Computed values

## Ga2Sn (P63/mmc)
r2SCAN meta-GGA results
gallium 4s occupation number per atom: 1.3
occupied Ga 4s band centre relative to EF: -5.29 eV
gallium 4p occupation number per atom: 1.8
occupied Ga 4p band centre relative to EF: -4.55 eV
tin 5s occupation number per atom: 1.6
occupied Sn 5s band centre relative to EF: -6.09 eV

## BaAuIn₆ (P4/mmm)
r2SCAN meta-GGA results
indium 5p occupation number per atom: 2.2
occupied In 5p band centre relative to EF: -3.12 eV

## ScPt9Sn2 (P4/mmm)
r2SCAN meta-GGA results
tin 5p occupation number per atom: 2.5
occupied Sn 5p band centre relative to EF: -5.32 eV

## Zr₃Cu₂Zn (Fd-3m)
r2SCAN meta-GGA results
zirconium 4d occupation number per atom: 3.2
occupied Zr 4d band centre relative to EF: -1.53 eV
copper 3d occupation number per atom: 9.7
occupied Cu 3d band centre relative to EF: -3.29 eV
zinc 3d occupation number per atom: 9.9
occupied Zn 3d band centre relative to EF: -7.26 eV